First-principles data

[r2SCAN] ReTeSe (F-43m): cell volume V = 1090 Å³, number of formula units Z = 16
[RPBE] Ga2AsSb (P3m1): cell volume V (4 atoms) = 111.1 Å³
[LDA] alpha-quartz-type CO2: cell volume V (Z = 3) = 62.85 Å³
[r2SCAN] EuGe3 (P6_3/mmc): cell volume V = 172.2 Å³, number of formula units Z = 2
[PBEsol] Rb2TlInO4 (P2/m): cell volume V = 127.8 Å³, number of atoms in the cell = 8
[PBEsol] HfTiV3Mo2 (C2/m): cell volume V = 422.1 Å³, number of formula units Z = 4
[r2SCAN] MgGeF6 (P-31c): cell volume V (16 atoms) = 180.0 Å³, volume per atom = 11.25 Å³
[PBE] InGa2BN4 (P3m1): cell volume V (8 atoms) = 90.65 Å³
[r2SCAN] DyMnSb2 (P4/nmm): cell volume V (8 atoms) = 201.2 Å³, volume per atom = 25.15 Å³
[Stillinger-Weber (force field)] HgZnS2 (P3m1): cell volume V = 89.26 Å³, number of formula units Z = 1
[PET-OMAD-S (machine-learned potential)] Ba2Ag4InSi3 (P-4m2): cell volume V (10 atoms) = 221.0 Å³, volume per atom = 22.10 Å³
[r2SCAN+D3(BJ)] TeAsI (P2_1/m): cell volume V = 197.5 Å³, number of formula units Z = 2
[PBEsol] Ba2SrNiO4 (C2/c): cell volume V (Z = 4) = 541.5 Å³, volume per atom = 16.92 Å³
[r2SCAN] Y5Si3 (I4/mcm): cell volume V (Z = 4) = 776.3 Å³
[SevenNet-0 (machine-learned potential)] MgGeO2 (Pmn2_1) (remark: doubtful: it relaxed to a cell whose proportions differ from the given one's by over 8%): cell volume V = 141.6 Å³, number of formula units Z = 2
[rev-vdW-DF2] Al2SeSCl2 (Pm): cell volume V (6 atoms) = 147.7 Å³
[PBEsol] Cu2Au2Sn (P3m1): cell volume V (Z = 1) = 84.23 Å³, volume per atom = 16.85 Å³
[PBEsol] cubic Nb3Sn: cell volume V (8 atoms) = 145.4 Å³, volume per atom = 18.18 Å³
[SevenNet-0 (machine-learned potential)] La6SnPbO4 (Cmmm): cell volume V = 560.4 Å³, number of atoms in the cell = 24
[SevenNet-0 (machine-learned potential)] Hf2TiV3In2C2 (Fmmm): cell volume V = 610.1 Å³, number of formula units Z = 4
[r2SCAN] Sc2Mg2Co (I4/mmm): cell volume V = 201.9 Å³, number of atoms in the cell = 10, volume per atom = 20.19 Å³
[PBEsol] Ag3NbS4 (P-43m): cell volume V (8 atoms) = 209.0 Å³
[r2SCANh] CuZn7Ge7TaO24 (P1): cell volume V = 374.8 Å³, number of formula units Z = 1
[PBEsol] IrCo7Si4 (Pmm2): cell volume V (Z = 1) = 130.4 Å³